Computed values

| Formula | Space group | Case | Functional | Remark | Result | experimental value |
|---|---|---|---|---|---|---|
| La3Al3Sn2 | #63 | - | DFT-r2SCAN | - | shortest Al–Al distance 2.48 angstrom; nearest-neighbour Al–Sn distance 2.69 angstrom; nearest-neighbour La–Al distance 3.19 angstrom | - |
| InAlSe2 | #12 | - | vdW-DF3-opt1 | doubtful: it includes the strain energy of another functional's geometry | formation energy from the elements -0.63 eV per atom | - |
| Li5CrF8 | #65 | - | r2SCAN+U | - | Cr 3d orbital occupancy per atom 3.9; chromium 3d band centre (filled states only, valence band top at zero) -2.09 eV; F 2p orbital occupancy per atom 5.7; fluorine 2p band centre (filled states only, valence band top at zero) -3.52 eV | - |
| NaMnBr2Cl | #63 | - | r2SCAN+U+rVV10 | - | calculated smallest valence-to-conduction band separation at the same k-point 3.85 eV | - |
| ZnAl2S4 | Fd-3m | F on S's site | r2SCAN with HSE06 band edges | further charges may be stable | emission FWHM at 300 K for hole capture in charge state -1 0.66 eV | - |
| Fddd Sc2Se3(001) on Pm-3m SrTiO3(110) | - | - | r2SCAN+rVV10 with HSE06 band edges | - | valence-band edge of Sc2Se3 above that of SrTiO3 1.73 eV; conduction-band edge of Sc2Se3 above that of SrTiO3 -0.352 eV | - |
| Ti2Pt2GeSi | #115 | - | DFT-r2SCAN | - | V/N 17.2 Å^3/atom | - |
| Bi3TiTaO9 | #4 | - | DFT-r2SCAN | - | average partial charge on bismuth by Bader partitioning 2.00 e; average partial charge on titanium by Bader partitioning 2.33 e; average partial charge on tantalum by Bader partitioning 2.98 e; average partial charge on oxygen by Bader partitioning -1.26 e | - |
| MgAg2SnS4 | #111 | - | r2SCAN+D3(BJ)-ATM | - | softest optical mode frequency at q = 0 (negative if unstable) 27.46 cm⁻¹ | - |
| Rb2TmInI6 | R-3 | - | r2SCAN+rVV10 | 4f levels left out | energy above the hull (EAH) 30 meV atom⁻¹; mass per unit volume 4.46 g/cm3; formation enthalpy with spin-orbit coupling -1.386 eV per atom | - |
| AgFeGe2O6 | #15 | - | r2SCAN+U | - | K_0 113 GPa | - |
| ScHfTaO6 | #102 | uniaxial [100] strain of +3% | GW (G0W0@r2SCAN) | - | calculated minimum direct energy gap 5.332 eV | - |
| tetragonal Pt2Si | - | 300 K | DFT-r2SCAN | - | median heat-carrier speed in the least thermally conductive direction 1.4 km/s; median relaxation time of heat-carrying phonons along the lowest-κ direction 10 ps | - |
| Ca3P2 | Ia-3 | - | r2SCAN+rVV10 | - | shear modulus 18.9 GPa; Young's modulus E 49.6 GPa; Poisson's ratio 0.31; mass per unit volume 2.03 g/cm3; bulk modulus of elasticity 43.5 GPa; universal anisotropy factor A_U 0.17 | Ca3P2 (trigonal, R3m): density 2.51 g/cm³ |
| Co2NiCu | P4mm | - | DFT-r2SCAN | - | ε″ (interband, 3 eV) 13; ε″ (interband, 5 eV) 4.6 | - |
| CaCo2SiP | #107 | - | DFT-r2SCAN | - | phonon-induced electrical resistivity parallel to the basal plane at 300 K 20.20 μΩ-cm; ρ_c (phonon-limited, 300 K) 15.52 μΩ-cm; EPC constant λ 0.213; electron MFP at 300 K 8.608 nm | - |
| SrMnOS | #62 | - | DFT-r2SCAN | - | principal component of the electric field gradient at the strontium site 6.09 ×10²¹ V/m²; η of the EFG at Sr 0.75; Sr NQCC (absolute value) 44.9 MHz; maximum strontium nuclear quadrupole resonance (NQR) frequency 7.14 MHz; principal component of the electric field gradient at the manganese site -6.95 ×10²¹ V/m²; η of the EFG at Mn 0.39 | - |
| berlinite (AlPO4) | P3121 | - | r2SCAN+rVV10 | - | K_0 38 GPa | bulk modulus 29.3 GPa (α-quartz type, 298 K, adiabatic, Hill average from single-crystal constants, ultrasonic pulse) |
| Ca6Al2O | #12 | - | MACE-MPA-0 (machine-learned potential) | - | K_0 33 GPa | - |
| In3Ga2AlSb6 | #21 | - | DFT-r2SCAN | - | softest optical mode frequency at q = 0 (negative if unstable) 47.29 cm⁻¹; isotropic average of the lattice thermal conductivity tensor at 300 K 13.07 W/m·K; isotropic average of the lattice thermal conductivity tensor at 300 K in the absence of isotopic disorder 13.16 W/m·K | - |
| LuNiF6 | C2/m | - | r2SCAN+U | - | Weiss constant θ 4.2 K | - |
| Li3CeBi2 | #164 | - | r2SCAN shifted to the HSE06 gap | - | calculated absorption onset relative to the band gap 0.62 eV; E_onset (direct absorption, α = 10/μm) 1.24 eV; α_direct at λ = 589 nm 45 per μm; ideal solar cell efficiency for a 0.5 μm thick absorber with direct absorption only 7.6 % | - |
| As4Se3 | #166 | - | r2SCAN+rVV10 | - | shortest As–As distance 2.53 angstrom; nearest-neighbour As–Se distance 2.61 angstrom | - |
| LiGe2N3 | #36 | 300 K | DFT-r2SCAN | - | κ_ph ∥ a 42 W/m·K; lattice thermal conductivity along [010] 54 W/m·K; lattice part of the thermal conductivity along c 62 W/m·K | - |